Ti5Sn3Se (space group P63/mcm); r²SCAN; orbital-resolved DOS at EF for Ti 3d (eV⁻¹ per Ti atom): 0.91; orbital-resolved DOS at EF for Sn 5s (eV⁻¹ per Sn atom): 0.003; orbital-resolved DOS at EF for Sn 5p (eV⁻¹ per Sn atom): 0.056; orbital-resolved DOS at EF for Se 4p (eV⁻¹ per Se atom): 0.051
Sb in place of Si at the interface of CoSi2(001) on Si(001), sevenfold, 1.69×10¹⁴ per cm²; HSE (remark: a nearly equal site gives another shift; an idealized interface; the same calculation in r2SCAN failed its lab check); n-type Schottky barrier height: 0.64 eV; Schottky barrier height for holes: 0.51 eV
BaOs2Si2 (space group I4/mmm); r²SCAN; formation energy per atom: -0.47 eV atom⁻¹
PdTe5 (space group P2/m); r²SCAN; bulk modulus K: 34 GPa
AlB2-type zirconium diboride (space group P6/mmm); LAK; formation energy per atom: -1.03 eV atom⁻¹; vs experimental value: formation enthalpy -1.128 eV/atom (hexagonal, 298 K)
Zr5As2Te4 (space group R-3m); r2SCAN+rVV10; Zr–As nearest-neighbor distance: 2.67 angstrom; Zr–Te nearest-neighbor distance: 2.90 angstrom
LaScPd2Ge2 (space group P-3m1); r²SCAN; mass density: 7.52 g/cm^3; crystal binding energy relative to isolated atoms: 5.00 eV atom⁻¹; DOS at the Fermi level: 0.353 per eV per atom
AgAuF4 (silver tetrafluoroaurate) (space group Immm); r2SCAN+rVV10; Au–F nearest-neighbor distance: 1.93 angstrom; Ag–F nearest-neighbor distance: 2.57 angstrom